First-principles data

With r²SCAN+rVV10, we obtain for Pd2B(110) grown on KAs(001) a d_min (film–substrate) of 2.53 Å and a dipole potential step across the interface of 2.79 eV.